Calculated properties

Crystal, Space group, Functional, Maximum local magnetic moment [Bohr magnetons], Magnetization [T], Energy change from FM to the most stable non-FM ordering [meV per magnetic atom]
KNiO2, Pna21, r2SCAN+U, 1.80, 0.00, -186.1